Computed values

Ni$_3$CoSi$_2$ [No. 187] by PBEsol -> average DOS within approximately ±0.2 eV of the Fermi level 0.629 states/eV per atom